Computed values

Task: estimate the r2SCAN meta-GGA result for BiRb₂SbF₈ (P2₁, monoclinic).
Answer: K_0 26 GPa